Calculated properties

KLiMn5Cu2As5 (P4/nmm); r²SCAN; largest site-resolved magnetic moment 4.12 μB; saturation magnetic polarisation J_s 0.00 T; modulus of the electron spin polarization P(E_F) 0.00 %; lowest energy among non-FM spin configurations, referenced to FM -311 meV per magnetic atom
Gd3NSe3 (Pnma); r2SCAN+rVV10; largest site-resolved magnetic moment 6.88 μB; saturation magnetic polarisation J_s 0.00 T; lowest energy among non-FM spin configurations, referenced to FM -4 meV per magnetic atom
Gd2Mn2Si2C (C2/m); r²SCAN (remark: the magnetic order is undecided); largest site-resolved magnetic moment 7.00 μB; saturation magnetic polarisation J_s 1.39 T; modulus of the electron spin polarization P(E_F) 24 %; lowest energy among non-FM spin configurations, referenced to FM -84 meV per magnetic atom
Cu3ScO6 (Cmmm); r2SCAN+U; largest site-resolved magnetic moment 0.94 μB; saturation magnetic polarisation J_s 0.00 T; lowest energy among non-FM spin configurations, referenced to FM -46 meV per magnetic atom